{"compound": "Sr2CaPd3Bi4", "space_group": "P-4m2", "method": "r2SCAN+rVV10", "Sr-4d N(E_F) per eV per Sr atom": 0.24, "Ca-3d N(E_F) per eV per Ca atom": 0.35, "Pd-4d N(E_F) per eV per Pd atom": 0.45, "Bi-6s N(E_F) per eV per Bi atom": 0.039, "Bi-6p N(E_F) per eV per Bi atom": 0.60}
{"compound": "InTe5", "space_group": "Cm", "method": "r2SCAN+rVV10", "In-5s N(E_F) per eV per In atom": 0.051, "In-5p N(E_F) per eV per In atom": 0.11, "Te-5s N(E_F) per eV per Te atom": 0.032, "Te-5p N(E_F) per eV per Te atom": 0.66}
{"compound": "Ru2GeSb", "space_group": "Pmc21", "method": "r2SCAN", "Ru-4d N(E_F) per eV per Ru atom": 0.43, "Ge-4s N(E_F) per eV per Ge atom": 0.017, "Ge-4p N(E_F) per eV per Ge atom": 0.093, "Sb-5s N(E_F) per eV per Sb atom": 0.019, "Sb-5p N(E_F) per eV per Sb atom": 0.13}
{"compound": "TiNbVIr", "space_group": "F-43m", "method": "r2SCAN", "Ti-3d N(E_F) per eV per Ti atom": 0.40, "Nb-4d N(E_F) per eV per Nb atom": 0.79, "V-3d N(E_F) per eV per V atom": 0.53, "Ir-5d N(E_F) per eV per Ir atom": 0.36}
{"compound": "ZrCoSi3", "space_group": "Cmmm", "method": "r2SCAN", "Zr-4d N(E_F) per eV per Zr atom": 0.49, "Co-3d N(E_F) per eV per Co atom": 0.50, "Si-3p N(E_F) per eV per Si atom": 0.12}
{"compound": "Ca3Mg5", "space_group": "Cmmm", "method": "r2SCAN", "Ca-3d N(E_F) per eV per Ca atom": 0.88}
{"compound": "La4BiAs2P", "space_group": "P2/m", "method": "r2SCAN+rVV10", "La-5d N(E_F) per eV per La atom": 0.033, "La-4f N(E_F) per eV per La atom": 0.009, "Bi-6s N(E_F) per eV per Bi atom": 0.00, "Bi-6p N(E_F) per eV per Bi atom": 0.063, "As-4s N(E_F) per eV per As atom": 0.00, "As-4p N(E_F) per eV per As atom": 0.031}
{"compound": "Sr2Pt4InBi3", "space_group": "P-4m2", "method": "r2SCAN+rVV10", "Sr-4d N(E_F) per eV per Sr atom": 0.47, "Pt-5d N(E_F) per eV per Pt atom": 0.36, "In-5s N(E_F) per eV per In atom": 0.076, "In-5p N(E_F) per eV per In atom": 0.50, "Bi-6s N(E_F) per eV per Bi atom": 0.062, "Bi-6p N(E_F) per eV per Bi atom": 0.48}
{"compound": "NiCu14Si", "space_group": "Amm2", "method": "r2SCAN", "Ni-3d N(E_F) per eV per Ni atom": 0.64, "Cu-3d N(E_F) per eV per Cu atom": 0.10, "Si-3p N(E_F) per eV per Si atom": 0.49}
{"compound": "La2HfPd9", "space_group": "P4/mmm", "method": "r2SCAN", "La-5d N(E_F) per eV per La atom": 0.32, "La-4f N(E_F) per eV per La atom": 0.035, "Hf-5d N(E_F) per eV per Hf atom": 0.35, "Pd-4d N(E_F) per eV per Pd atom": 0.043}
{"compound": "Zr4Co2Zn5", "space_group": "P2/m", "method": "r2SCAN", "Zr-4d N(E_F) per eV per Zr atom": 0.98, "Co-3d N(E_F) per eV per Co atom": 0.42, "Zn-3d N(E_F) per eV per Zn atom": 0.014}
{"compound": "Sc11Fe4Ga9", "space_group": "Cmmm", "method": "r2SCAN", "Sc-3d N(E_F) per eV per Sc atom": 0.46, "Fe-3d N(E_F) per eV per Fe atom": 0.46, "Ga-4s N(E_F) per eV per Ga atom": 0.010, "Ga-4p N(E_F) per eV per Ga atom": 0.18}
{"compound": "Zr2TiNi4P4", "space_group": "Pm", "method": "r2SCAN", "Zr-4d N(E_F) per eV per Zr atom": 0.31, "Ti-3d N(E_F) per eV per Ti atom": 0.40, "Ni-3d N(E_F) per eV per Ni atom": 0.20, "P-3p N(E_F) per eV per P atom": 0.075}
{"compound": "HfZr2Co", "space_group": "Pnma", "method": "r2SCAN", "Hf-5d N(E_F) per eV per Hf atom": 1.06, "Zr-4d N(E_F) per eV per Zr atom": 1.14, "Co-3d N(E_F) per eV per Co atom": 0.69}
{"compound": "Sr2Ir2Ga2B", "space_group": "C2/m", "method": "r2SCAN", "Sr-4d N(E_F) per eV per Sr atom": 0.38, "Ir-5d N(E_F) per eV per Ir atom": 0.35, "Ga-4s N(E_F) per eV per Ga atom": 0.057, "Ga-4p N(E_F) per eV per Ga atom": 0.46, "B-2p N(E_F) per eV per B atom": 0.28}
{"compound": "Rb2Pt2Cd", "space_group": "R-3m", "method": "r2SCAN+rVV10", "Pt-5d N(E_F) per eV per Pt atom": 0.48, "Cd-4d N(E_F) per eV per Cd atom": 0.016}
{"compound": "Y8CAs3S3", "space_group": "R-3m", "method": "r2SCAN", "Y-4d N(E_F) per eV per Y atom": 0.62, "C-2p N(E_F) per eV per C atom": 0.038, "As-4s N(E_F) per eV per As atom": 0.003, "As-4p N(E_F) per eV per As atom": 0.093, "S-3p N(E_F) per eV per S atom": 0.060}
{"compound": "La6Co2Pd", "space_group": "P-31m", "method": "r2SCAN+rVV10", "La-5d N(E_F) per eV per La atom": 1.12, "La-4f N(E_F) per eV per La atom": 0.092, "Co-3d N(E_F) per eV per Co atom": 0.25, "Pd-4d N(E_F) per eV per Pd atom": 0.055}
{"compound": "CaLa3S4", "space_group": "Pm-3m", "method": "r2SCAN+rVV10", "Ca-3d N(E_F) per eV per Ca atom": 0.36, "La-5d N(E_F) per eV per La atom": 0.70, "La-4f N(E_F) per eV per La atom": 0.17, "S-3p N(E_F) per eV per S atom": 0.049}
{"compound": "Ta2PdPt9", "space_group": "P4/mmm", "method": "r2SCAN", "Ta-5d N(E_F) per eV per Ta atom": 0.32, "Pd-4d N(E_F) per eV per Pd atom": 0.87, "Pt-5d N(E_F) per eV per Pt atom": 0.51}
{"compound": "Hf4W2C3P3", "space_group": "C2/c", "method": "r2SCAN", "Hf-5d N(E_F) per eV per Hf atom": 0.33, "W-5d N(E_F) per eV per W atom": 0.55, "C-2p N(E_F) per eV per C atom": 0.059, "P-3p N(E_F) per eV per P atom": 0.077}
{"compound": "PuRhAsH", "space_group": "P4/nmm", "method": "r2SCAN", "Pu-6d N(E_F) per eV per Pu atom": 0.30, "Pu-5f N(E_F) per eV per Pu atom": 1.38, "Rh-4d N(E_F) per eV per Rh atom": 0.24, "As-4s N(E_F) per eV per As atom": 0.012, "As-4p N(E_F) per eV per As atom": 0.14, "H-1s N(E_F) per eV per H atom": 0.013}
{"compound": "Ni7SbP2", "space_group": "I4/mmm", "method": "r2SCAN", "Ni-3d N(E_F) per eV per Ni atom": 0.66, "Sb-5s N(E_F) per eV per Sb atom": 0.062, "Sb-5p N(E_F) per eV per Sb atom": 0.34, "P-3p N(E_F) per eV per P atom": 0.37}
{"compound": "ScMg5In6", "space_group": "Immm", "method": "r2SCAN", "Sc-3d N(E_F) per eV per Sc atom": 1.05, "In-5s N(E_F) per eV per In atom": 0.081, "In-5p N(E_F) per eV per In atom": 0.39}